Within TASK, Al2InS8Sr2V (space group P-42m, tetragonal) is found to have a total magnetic moment per atom of 0.14 μB/atom.
Within DFT (r2SCAN), SbP3O9 (space group Cc) is found to have a total magnetic moment per atom of 0.00 μB/atom.
Rb2CuVI6 (rubidium copper vanadium iodide) (space group C2, monoclinic) was studied in r2SCAN+U+rVV10, where its total magnetic moment per atom equals 0.20 μB/atom.
Ba4Bi2Cd2O12 (space group Amm2, orthorhombic) was studied in r2SCAN+rVV10, where its total magnetic moment per atom equals 0.00 μB/atom.
Within DFT (r2SCAN), the Ni-Pt compound Ni13Pt2 (space group P-1, triclinic) is found to have a total magnetic moment per atom of 0.70 μB/atom.
the Ti-Ta-Mo-Au compound TiTaMoAu (space group P4/nmm, tetragonal) was studied in DFT (r2SCAN), where its total magnetic moment per atom equals 0.00 μB/atom.
CuFe2IO6 (space group R3) was studied in vdW-DF2, where its total magnetic moment per atom equals 0.00 μB/atom.
the Cr-Ni-Ga compound CrNi2Ga2 (space group P2/m, monoclinic) was studied in DFT (r2SCAN), where its total magnetic moment per atom equals 0.01 μB/atom.
Within DFT (LDA), the W-Ir-Co compound WIr2Co (space group Ama2, orthorhombic) is found to have a total magnetic moment per atom of 0.00 μB/atom.
Ti8OsCu2Te (space group C2/m) was studied in HSE06+D3, where its total magnetic moment per atom equals 0.00 μB/atom.
PdCr3S6 (palladium chromium sulfide) (space group R-3, rhombohedral) was studied in DFT (r2SCAN), where its total magnetic moment per atom equals 0.20 μB/atom.
Within DFT (r2SCAN), Am2Hf2O7 (americium hafnium oxide) (space group Fd-3m, cubic) is found to have a total magnetic moment per atom of 1.09 μB/atom.
Sr2CrSnO6 (strontium chromium tin oxide) (space group P4/mmm, tetragonal) was studied in r2SCAN+U, where its total magnetic moment per atom equals 0.00 μB/atom.
rhombohedral lanthanum orthoferrite was studied in hybrid DFT (HSE06), where its total magnetic moment per atom equals 0.00 μB/atom. As measured, LaFeO3 (orthorhombic perovskite, Pnma) has a saturation moment per atom of 0.0088 μB (single crystal, in a saturating field, weak ferromagnetic moment of canted antiferromagnet).
Within DFT (r2SCAN), CSV2 (space group P63/mmc, hexagonal) is found to have a total magnetic moment per atom of 0.00 μB/atom.
CuC5NH5Cl3 (space group P-1, triclinic) was studied in r2SCAN+rVV10, where its total magnetic moment per atom equals 0.00 μB/atom.